Simulation summary

[r2SCAN+rVV10 with HSE06 band edges] rhombohedral MgAl2Se4 (R-3m, rhombohedral), Va_Mg center (remark: further charges may be stable): number of singly occupied orbitals in the +1 charge state = 1, number of singly occupied orbitals in the -1 charge state = 1, number of singly occupied orbitals in the -2 charge state = 0.00
[r2SCAN with HSE06 band edges] orthorhombic ZnGaON (Pca21, orthorhombic), Va_Zn center: number of singly occupied orbitals in the -1 charge state = 1, number of singly occupied orbitals in the -2 charge state = 0.00
[r2SCAN with HSE06 band edges] orthorhombic BeSnAsP (I212121, orthorhombic), O_P center (remark: further charges may be stable): number of singly occupied orbitals in the +1 charge state = 0.00, number of singly occupied orbitals in the -1 charge state = 0.00, number of singly occupied orbitals in the -2 charge state = 1
[r2SCAN with HSE06 band edges] monoclinic Ga4SnS7 (Pc, monoclinic), S_Sn center: number of singly occupied orbitals in the +2 charge state = 0.00, number of singly occupied orbitals in the +1 charge state = 1, number of singly occupied orbitals in the 0 charge state = 0.00, number of singly occupied orbitals in the -2 charge state = 0.00